Computed values

- trigonal Ba1 Nb1 S6 Ta1 (No. 143): r²SCAN+rVV10 and r²SCAN (remark: signs depend on the cell's orientation) piezoelectric strain coefficient (d11) -2.2 pC/N, piezoelectric strain coefficient (d14) -3.3 pC/N, piezoelectric strain coefficient (d15) 21.0 pC/N, piezoelectric strain coefficient (d22) -0.5 pC/N, piezoelectric strain coefficient (d31) -3.6 pC/N, piezoelectric strain coefficient (d33) -16.8 pC/N
- orthorhombic AgInTe<sub>2</sub> (silver indium ditelluride) (No. 33): r²SCAN+rVV10 and r²SCAN (remark: signs depend on the cell's orientation) piezoelectric strain coefficient (d15) 5.8 pC/N, piezoelectric strain coefficient (d24) 5.3 pC/N, piezoelectric strain coefficient (d31) 2.0 pC/N, piezoelectric strain coefficient (d32) 1.9 pC/N, piezoelectric strain coefficient (d33) -3.1 pC/N
- InAlN2 (I-42d): r2SCAN (remark: signs depend on the cell's orientation) piezoelectric strain coefficient (d14) 4.5 pC/N, piezoelectric strain coefficient (d36) 5.0 pC/N
- orthorhombic Ca1 Mg1 P2 Sr1 (No. 36): r²SCAN+rVV10 and r²SCAN (remark: signs depend on the cell's orientation) piezoelectric strain coefficient (d15) 1.1 pC/N, piezoelectric strain coefficient (d24) 6.5 pC/N, piezoelectric strain coefficient (d31) -0.1 pC/N, piezoelectric strain coefficient (d32) 14.0 pC/N, piezoelectric strain coefficient (d33) -23.0 pC/N
- Li<sub>4</sub>Be<sub>3</sub>(PO<sub>4</sub>)<sub>3</sub>Cl sodalite: r2SCAN (remark: signs depend on the cell's orientation) piezoelectric strain coefficient (d14) 1.8 pC/N
- triclinic Fe3 Mg3 O16 P4 (No. 1): r²SCAN+U and HSE06 (remark: signs depend on the cell's orientation) piezoelectric strain coefficient (d11) -0.2 pC/N, piezoelectric strain coefficient (d12) 0.0 pC/N, piezoelectric strain coefficient (d13) 0.4 pC/N, piezoelectric strain coefficient (d14) 0.3 pC/N, piezoelectric strain coefficient (d15) -0.2 pC/N, piezoelectric strain coefficient (d16) 0.3 pC/N
- Al2Te3 (Cc): r²SCAN+rVV10 and r²SCAN (remark: signs depend on the cell's orientation) piezoelectric strain coefficient (d31) -0.7 pC/N, piezoelectric strain coefficient (d32) -0.4 pC/N, piezoelectric strain coefficient (d33) -0.2 pC/N, piezoelectric strain coefficient (d35) 0.3 pC/N
- triclinic Co1 O12 V5 (No. 1): r²SCAN+U and HSE06 (remark: signs depend on the cell's orientation) piezoelectric strain coefficient (d31) 0.7 pC/N, piezoelectric strain coefficient (d32) 0.9 pC/N, piezoelectric strain coefficient (d33) -3.2 pC/N, piezoelectric strain coefficient (d34) 1.5 pC/N, piezoelectric strain coefficient (d35) -0.6 pC/N, piezoelectric strain coefficient (d36) 0.5 pC/N
- tetragonal Al1 In1 Mg1 O4 (No. 91): r2SCAN (remark: signs depend on the cell's orientation) piezoelectric strain coefficient (d14) -0.1 pC/N
- triclinic In2 Se3 Te1 Zn1 (No. 1): r²SCAN+rVV10 and r²SCAN (remark: signs depend on the cell's orientation) piezoelectric strain coefficient (d31) 2.4 pC/N, piezoelectric strain coefficient (d32) -1.4 pC/N, piezoelectric strain coefficient (d33) -0.4 pC/N, piezoelectric strain coefficient (d34) 1.0 pC/N, piezoelectric strain coefficient (d35) 1.5 pC/N, piezoelectric strain coefficient (d36) -7.2 pC/N
- tetragonal Bi4 Hf2 Ni4 Zr1 (No. 121): r2SCAN (remark: signs depend on the cell's orientation) piezoelectric strain coefficient (d14) -2.3 pC/N, piezoelectric strain coefficient (d36) -1.6 pC/N
- In7GaP8 (F-43m): r²SCAN+rVV10 and r²SCAN (remark: signs depend on the cell's orientation) piezoelectric strain coefficient (d14) -0.3 pC/N